Simulation summary

Formula & Space group & Method & Volume of the conventional unit cell [Å³] & Number of formula units Z \\
\hline
TaNi$_{2}$Al$_{5}$ & I4/mmm & PBEsol & 219.1 & 2 \\